Simulation summary

Compound	Symmetry	Method	Result
Au$_5$CuGe	C2/c	DFT (r2SCAN)	unit cell volume 488.9 Å³; number of formula units Z 4
La$_2$TeH$_4$	R$\bar{3}$m	hybrid DFT (HSE06)	unit cell volume (hexagonal axes) 347.6 Å³; number of atoms in the cell 21; volume per atom 16.55 Å³
Mg2Cd3SeTe4	Cm	DFT (PBEsol)	unit cell volume 645.9 Å³; number of atoms in the cell 20; volume per atom 32.30 Å³
In$_4$Ta$_2$Sc	I4/mmm	PET-MAD-S 1.6 (machine-learned potential)	unit cell volume 293.5 Å³; number of atoms in the cell 14
CaPd5	P6/mmm	MACE-MPA-0 (machine-learned potential)	unit cell volume 111.8 Å³; number of atoms in the cell 6
Ta3VCoOs3	R-3m	DFT (r2SCAN)	unit cell volume (hexagonal axes) 365.5 Å³; number of formula units Z 3
Sm3NiHg10	Pmmm, no. 47	DFT (PBE)	unit cell volume 339.2 Å³; number of atoms in the cell 14
NdRh2As2	P4/nmm, no. 129	DFT (r2SCAN)	unit cell volume 181.4 Å³; number of formula units Z 2
CoRu$_3$Mo$_2$	Cm	SevenNet-l3i5 (machine-learned potential)	unit cell volume (Z = 2) 169.7 Å³
C$_2$H$_4$O$_2$SSe	Pc	MACE-MPA-0+D3(BJ) (machine-learned potential)	unit cell volume 263.3 Å³; number of formula units Z 2
ordered Sc$_2$Zr$_{0.5}$Ti$_{0.5}$In$_3$	I4/mmm	PET-OMat-S (machine-learned potential)	unit cell volume (24 atoms) 525.0 Å³
MoCoSi	Pnma	DFT (PBEsol)	unit cell volume 147.2 Å³; number of atoms in the cell 12; volume per atom 12.27 Å³
Cu$_3$AsSe$_4$	I$\bar{4}$2m	DFT (r2SCAN)	unit cell volume 342.5 Å³; number of formula units Z 2
rock-salt YSe	-	DFT (r2SCAN)	unit cell volume (Z = 4) 190.9 Å³
GeTiO$_3$	P4mm	DFT (PBEsol)	unit cell volume 61.66 Å³; number of formula units Z 1; volume per atom 12.33 Å³
SnAgLi$_2$	F$\bar{4}$3m	DFT (r2SCAN)	unit cell volume 279.3 Å³; number of atoms in the cell 16; volume per atom 17.46 Å³
ordered In$_{0.875}$Al$_{0.125}$N	P$\bar{4}$2m	DFT (PBE)	unit cell volume (16 atoms) 244.8 Å³
Al$_3$CuW$_4$	P3m1	DFT (r2SCAN)	unit cell volume (8 atoms) 121.8 Å³; volume per atom 15.22 Å³
Cr$_5$Ge	P4/nmm	DFT (r2SCAN)	unit cell volume 157.0 Å³; number of formula units Z 2; volume per atom 13.08 Å³
Nb$_2$Ta	Cmmm	DFT (PBEsol)	unit cell volume 210.9 Å³; number of atoms in the cell 12
FeSi-type RuSi	-	DFT (PBE)	unit cell volume (Z = 4) 106.2 Å³; volume per atom 13.27 Å³
beta-WB	-	DFT (r2SCAN)	unit cell volume 82.80 Å³; number of atoms in the cell 8
HgGeF6	R-3	PET-MAD-S 1.6 (machine-learned potential)	unit cell volume (hexagonal axes, Z = 3) 321.6 Å³; volume per atom 13.40 Å³
CdNa$_4$As$_2$	R$\bar{3}$m	DFT (r2SCAN)	unit cell volume (hexagonal axes, Z = 3) 593.8 Å³